Calculations on Sc3PtGa5 (10-10) (space group No. 189) (22.9 Å film) with HSE06 yield a work function φ of 3.8 eV.
Calculations on Ca2Bi (space group No. 129) with r2SCAN+rVV10 yield a reflectivity for light of wavelength 450 nm of 41 %, a reflectivity for light of wavelength 550 nm of 35 %, a reflectivity for light of wavelength 633 nm of 33 % and a reflectivity for light of wavelength 650 nm of 32 %.
With PBEsol, we obtain for MgHf2Ni4Al (space group No. 164) a density of states within about 0.4 eV of the Fermi energy of 0.621 states/eV per atom.
With r2SCAN+rVV10, we obtain for BaSb2S4 (space group Cc) a distance to the convex hull of 88 meV per atom, a cohesive energy Ec of 3.80 eV per atom, a mass per unit volume of 4.38 g cm⁻³ and a ΔEf with SOC of -0.921 eV per atom.